Q: What does r²SCAN give for tetragonal MnNi4 in I4/m?
A: The unit cell volume is 111.1 Å³ and the number of formula units Z is 2.

Q: What does PBEsol give for zinc-blende HfC in F-43m (remark: doubtful)?
A: The conventional cell volume (Z = 4) is 126.3 Å³.

Q: What does HSE06 give for cubic ordered K0.75Li0.25Si in P2_13?
A: The volume of the conventional unit cell (64 atoms) is 1894 Å³ and the volume per atom is 29.60 Å³.

Q: What does PBEsol give for rhombohedral IrCo4Rh2 in R3m?
A: The volume of the conventional unit cell (hexagonal axes, Z = 3) is 253.9 Å³ and the volume per atom is 12.09 Å³.

Q: What does SevenNet-l3i5 (machine-learned potential) give for tetragonal MoTlOF2 in P4/mmm?
A: The cell volume V (Z = 1) is 81.06 Å³.

Task: estimate the r²SCAN result for trigonal SrBi2O6 in P-31m.
Answer: unit cell volume 144.3 Å³ and number of formula units Z 1

Q: What does r²SCAN give for chalcopyrite ZnGeAs2 in I-42d?
A: The conventional cell volume is 360.5 Å³, the number of formula units Z is 4 and the volume per atom is 22.53 Å³.

Q: What does optB88-vdW give for orthorhombic LaYW2N6 in Amm2?
A: The cell volume is 291.5 Å³, the number of atoms in the cell is 20 and the volume per atom is 14.57 Å³.

Q: What does r²SCAN give for hexagonal Co2NiSn3 in P6/mmm?
A: The unit-cell volume is 307.8 Å³, the number of formula units Z is 3 and the volume per atom is 17.10 Å³.

Task: estimate the r²SCAN+D3(BJ) result for orthorhombic Sc2Mg in Cmcm.
Answer: conventional cell volume (12 atoms) 280.0 Å³

Q: What does r²SCAN give for Bi4O7 in P-1?
A: The cell volume (Z = 2) is 344.3 Å³.

Task: estimate the r²SCAN result for tetragonal Y3HfRu4 in P4/mmm.
Answer: unit-cell volume 150.2 Å³, number of formula units Z 1 and volume per atom 18.77 Å³

Task: estimate the PBEsol result for hcp Cd.
Answer: volume of the conventional unit cell (2 atoms) 42.23 Å³ and volume per atom 21.11 Å³

Q: What does OFR2 give for Al3In3P2Bi3Sb in Pmm2?
A: The unit cell volume is 355.5 Å³ and the number of formula units Z is 1.

Q: What does PBE give for orthorhombic KLuSn2O6 in Amm2?
A: The unit cell volume is 275.4 Å³, the number of atoms in the cell is 20 and the volume per atom is 13.77 Å³.

Task: estimate the r²SCAN+rVV10 result for Cu3PdSbSe5 in P21/m.
Answer: conventional cell volume (Z = 2) 426.0 Å³